First-principles data

Crystal	Space group	Functional	Remark	Result
orthorhombic NbMo5	Cmmm	r2SCAN	-	conventional cell volume (12 atoms) 191.8 Å³
orthorhombic Sr2ZrSnO6	Pmm2	MACE-MPA-0 (machine-learned potential)	-	unit cell volume (10 atoms) 143.4 Å³
dhcp palladium	-	AM05	-	unit cell volume 57.75 Å³; number of atoms in the cell 4
hexagonal Hf3Mo2WN6	P-62m	MACE-MPA-0 (machine-learned potential)	doubtful: it relaxed to a cell whose proportions differ from the given one's by over 8%	conventional cell volume (12 atoms) 129.5 Å³
tetragonal LaFe2P2	I4/mmm	PBEsol	-	volume of the unit cell (Z = 2) 152.8 Å³
tetragonal PbSnTe2	P4/mmm	PBEsol	-	volume of the conventional unit cell (4 atoms) 128.5 Å³; volume per atom 32.12 Å³
cubic Ti6ZnGa	Pm-3	PBEsol	-	volume of the unit cell 124.7 Å³; number of atoms in the cell 8; volume per atom 15.59 Å³
tetragonal LiLuOS	P4/nmm	PBEsol	-	unit cell volume 117.4 Å³; number of atoms in the cell 8; volume per atom 14.67 Å³
Zr2BCl2	P-3m1	r2SCAN+rVV10	-	unit cell volume (5 atoms) 96.25 Å³
hexagonal SrIn2Bi2	P63/mmc	r2SCAN+rVV10	-	unit cell volume 356.1 Å³; number of formula units Z 2; volume per atom 35.61 Å³
trigonal La8Sb3I8	P-3m1	r2SCAN	-	cell volume V 793.2 Å³; number of formula units Z 1; volume per atom 41.75 Å³
cubic perovskite potassium trifluoronickelate	-	rVV10	-	unit-cell volume 65.80 Å³; number of formula units Z 1
triclinic copper(II) orthoarsenate	P-1	r2SCAN+U	-	cell volume V (13 atoms) 153.3 Å³
trigonal Cd5ZnSe4Te2	P3m1	r2SCAN	-	unit-cell volume (Z = 1) 358.4 Å³
rhombohedral MgZnTe2	R3m	r2SCAN+rVV10	-	volume of the unit cell (hexagonal axes) 368.4 Å³; number of formula units Z 3
rhombohedral Sc2GaAlO6	R3	SevenNet-0+D3(BJ) (machine-learned potential)	-	conventional cell volume (hexagonal axes, 30 atoms) 309.7 Å³